Simulation summary

[HSE06 with spin–orbit coupling] Ca₂BiIrO₈ [No. 65] (remark: The electrons are so heavy that they may hop rather than move in bands, which the calculation assumes): undoped conductivity over relaxation time (a, 600 K) = 0.00012 ×10¹⁸ per Ω m s, undoped conductivity over relaxation time (a, 900 K) = 0.010 ×10¹⁸ per Ω m s, undoped conductivity over relaxation time (b, 600 K) = 3e-05 ×10¹⁸ per Ω m s, undoped conductivity over relaxation time (b, 900 K) = 0.0020 ×10¹⁸ per Ω m s, undoped conductivity over relaxation time (c, 600 K) = 0.00016 ×10¹⁸ per Ω m s, undoped conductivity over relaxation time (c, 900 K) = 0.014 ×10¹⁸ per Ω m s
[HSE06 with spin–orbit coupling] LaPdScSe3 [P21/m]: undoped conductivity over relaxation time (300 K) = 0.025 ×10¹⁸ per Ω m s, undoped conductivity over relaxation time (600 K) = 0.51 ×10¹⁸ per Ω m s, undoped conductivity over relaxation time (900 K) = 1.7 ×10¹⁸ per Ω m s